cubic SrO(100)/cubic LiCl(100)
functional: r2SCAN+rVV10 with HSE06 band edges
hole barrier from SrO into LiCl: 0.499 eV
electron barrier from LiCl into SrO: -2.62 eV

monoclinic HfS3(001)/trigonal ThCu2P2(0001)
functional: r2SCAN+rVV10 with HSE06 band edges
hole barrier from HfS3 into ThCu2P2: -0.84 eV
electron barrier from ThCu2P2 into HfS3: 0.75 eV

rhombohedral KTbS2(10-14)/hexagonal MoSe2(0001)
functional: r2SCAN+rVV10 with HSE06 band edges
remark: 4f levels left out
hole barrier from KTbS2 into MoSe2: -0.193 eV
electron barrier from MoSe2 into KTbS2: 1.55 eV

cubic LuNiSb(110)/cubic BP(110)
functional: r2SCAN+rVV10 with HSE06 band edges
hole barrier from LuNiSb into BP: 0.608 eV
electron barrier from BP into LuNiSb: -0.998 eV

tetragonal InGaP2(100) [zincblende (110)]/orthorhombic BaTiO3(010)
functional: r2SCAN+rVV10 with HSE06 band edges
hole barrier from InGaP2 into BaTiO3: 3.20 eV
electron barrier from BaTiO3 into InGaP2: 1.46 eV

tetragonal SnO2(100)/trigonal SnSe2(0001)
functional: r2SCAN+rVV10 with HSE06 band edges
hole barrier from SnO2 into SnSe2: -2.05 eV
electron barrier from SnSe2 into SnO2: -0.470 eV

tetragonal Cu2HgGeS4(110)/cubic CdSe(110)
functional: r2SCAN+rVV10 with HSE06 band edges
hole barrier from Cu2HgGeS4 into CdSe: 0.478 eV
electron barrier from CdSe into Cu2HgGeS4: 0.171 eV

Pm-3m Ca3PN(110) on F-43m AlAs(110)
functional: r2SCAN+rVV10 with HSE06 band edges
hole barrier from Ca3PN into AlAs: 1.44 eV
electron barrier from AlAs into Ca3PN: 1.08 eV

F-43m GaSb(110) on F-43m CuI(110)
functional: r2SCAN+rVV10
remark: not checked against measurements
hole barrier from GaSb into CuI: 0.32 eV
electron barrier from CuI into GaSb: -0.92 eV

hexagonal AlN(10-10)/tetragonal Ca3BN3(110), coincidence cell 2
functional: r2SCAN+rVV10 with HSE06 band edges
hole barrier from AlN into Ca3BN3: -2.27 eV
electron barrier from Ca3BN3 into AlN: 2.09 eV

cubic NaBr(100)/tetragonal BaS3(100)
functional: r2SCAN+rVV10 with HSE06 band edges
hole barrier from NaBr into BaS3: -1.45 eV
electron barrier from BaS3 into NaBr: 1.44 eV

orthorhombic InI(010)/ferroelectric orthorhombic HfO2(110)
functional: r2SCAN+rVV10 with HSE06 band edges
hole barrier from InI into HfO2: 3.04 eV
electron barrier from HfO2 into InI: -1.58 eV